Simulation summary

crystal	symmetry	system	theory	remark	formation energy [eV atom⁻¹]	lab value
Y3RhPd2	P4/mmm	-	r²SCAN	-	-0.89	-
NbTaWMo	Cmm2, no. 35	-	HSE	-	-0.07	-
Sr$_{12}$Cu$_5$In	Immm, no. 71	-	r²SCAN	-	-0.04	-
K$_2$MgNpSe$_4$	P2/m, no. 10	-	r2SCAN+rVV10	-	-1.58	-
Ag$_2$Br$_{13}$	P$\bar{1}$, no. 2	-	r2SCAN+rVV10	-	-0.08	-
Li$_2$TiF$_6$	Fm$\bar{3}$m, no. 225	-	SCAN	-	-3.21	-
Ta$_4$Mo$_2$Ga$_3$C$_3$	C2/c, no. 15	-	r²SCAN	-	-0.43	-
Gd$_{1.25}$Y$_{0.75}$WO$_6$	P2$_1$2$_1$2$_1$, no. 19	random alloy	r²SCAN	-	-3.26	-
Ca$_3$Mg$_3$Zn	P2$_1$/m, no. 11	-	r²SCAN	-	-0.06	-
Ti$_4$CuGaC$_2$	P$\bar{6}$m2, no. 187	-	r²SCAN	-	-0.65	-
Mo5Cr4	I4/mmm	-	optB86b-vdW	doubtful: it includes the strain energy of another functional's geometry	0.10	-
MgY2Ag	Fm-3m	-	PET-OMAD-S (machine-learned potential)	-	-0.18	-
HfTi$_{16}$Sn$_7$O$_{48}$	C2/m, no. 12	-	r2SCANh	-	-2.90	-
YSi$_2$TaO$_8$	I$\bar{4}$m2, no. 119	-	DFT-LDA	-	-3.39	-
LiTlCuInS$_4$	I$\bar{4}$, no. 82	-	r²SCAN	-	-0.71	-
Sr$_3$Pd$_8$In	R3m, no. 160	-	r²SCAN	-	-0.59	-
NiAu$_2$Zn	P4/mmm, no. 123	-	WC	-	-0.14	-
CuIn$_2$PSe$_2$	I$\bar{4}$m2, no. 119	-	WC	-	-0.31	-
Ru$_{0.25}$Ir$_{0.75}$O$_2$	P4$_2$/mnm, no. 136	random alloy	r²SCAN	-	-1.02	-
Na$_2$Sn$_2$S$_3$	I2$_1$3, no. 199	-	r²SCAN	-	-0.84	-
HfTi$_3$N$_4$	Cmmm, no. 65	-	r²SCAN	-	-1.91	-
NaSi3BO8	P-1	-	r2SCAN0	-	-2.93	-
UO$_3$	Pnma, no. 62	-	r²SCAN	-	-3.23	UO3 (phase not stated): formation enthalpy -294 kcal/mol (298 K)
SBr$_3$Cl	Pmn2$_1$, no. 31	-	r2SCAN+rVV10	-	-0.10	-
LaPd$_4$In$_2$	I4/mmm, no. 139	-	PET-OMat-S (machine-learned potential)	-	-0.69	-
FeB-type LaSi	Pnma, no. 62	-	MS2	-	-0.70	formation enthalpy -130 kJ/mol (298 K)
V$_8$Co	R$\bar{3}$, no. 148	-	r²SCAN	-	-0.05	-
Pd2ZnBi	P4/mmm	-	r²SCAN	-	-0.31	-
BaLaMgSbO6	F-43m	-	r²SCAN	-	-2.80	-
FeSbO$_4$	I4$_1$md, no. 109	-	r2SCAN+U	-	-1.69	-
β-MnS	F$\bar{4}$3m, no. 216	-	BLYP	-	-0.76	formation enthalpy -47.6 kcal/mol, or -1.03 eV/atom (β, sphalerite, 298 K)
GaVO$_4$	P2/c, no. 13	-	WC	doubtful: it includes the strain energy of another functional's geometry	-2.09	-